Computed values

Crystal, Symmetry, Functional, Remark, Calculated VBM–CBM gap [eV]
tetragonal Al2B2In3N7, "I4mm, tetragonal", v2-sregTM, -, 0.0
orthorhombic Au2Ta, "Immm, orthorhombic", BLYP, -, 0.0
orthorhombic bismuth oxysulfide (Bi2O2S), "Fmmm, orthorhombic", hybrid DFT (HSE06), -, 1.6
trigonal Br6CsSrTm, "P312, trigonal", hybrid DFT (HSE06), 4f levels left out, 6.0
rhombohedral CoFe2Mn, "R-3m, rhombohedral", DFT (PBEsol), doubtful, 0.0
orthorhombic As6Ba3Cu2MgMn6Te2, "Imm2, orthorhombic", hybrid DFT (HSE06), -, 0.5
FrPbF5, Imma, hybrid DFT (HSE06), -, 4.6
monoclinic Ce5S6Y, "C2/m, monoclinic", DFT (r2SCAN), -, 0.0